Calculated properties

When ordered Ta0.5Nb0.5C (space group R-3m) is calculated with r2SCAN, the logarithmic mean energy of the phonons that couple in r2SCAN is 22.9 meV, the London penetration depth without defects is 38 nm, the coherence length without defects in r2SCAN is 45 nm, the spread of the superconducting gap over the Fermi surface in r2SCAN is 28 % and the product of λ and the phonons' mean square energy in r2SCAN is 1257 meV². When NdZn2Ga2 (space group I4/mmm) is calculated with r2SCAN, the logarithmic mean energy of the phonons that couple in r2SCAN is 12.7 meV and the product of λ and the phonons' mean square energy in r2SCAN is 82 meV². When Cu3Sn (space group P6_3/mmc) is calculated with r2SCAN, the logarithmic mean energy of the phonons that couple in r2SCAN is 11.2 meV and the product of λ and the phonons' mean square energy in r2SCAN is 60 meV². We ran r2SCAN on Sc3Si5 (space group P-62m) and found that its logarithmic mean energy of the phonons that couple in r2SCAN is 23.9 meV, its London penetration depth without defects in r2SCAN is 70 nm, its coherence length without defects in r2SCAN is 189 nm, its spread of the superconducting gap over the Fermi surface in r2SCAN is 55 % and its product of λ and the phonons' mean square energy in r2SCAN is 398 meV². We ran r2SCAN on Au2In3 (space group P6_3/mmc) and found that its logarithmic mean energy of the phonons that couple in r2SCAN is 7.8 meV, its London penetration depth without defects is 37 nm, its coherence length without defects in r2SCAN is 1926 nm and its product of λ and the phonons' mean square energy in r2SCAN is 51 meV².